Compound & Symmetry & Functional & Energy of formation [eV/atom] \\
\hline
Eu$_2$ZnH$_4$Cl$_2$ & C2 & DFT-r2SCAN & -1.1 \\
RhH2 & Fm-3m & r2SCANh & 0.0 \\
K$_2$C$_2$ (potassium carbide) & Immm & r2SCAN+rVV10 & 0.1 \\
RbAuSe & Cmcm & r2SCAN+rVV10 & -0.8 \\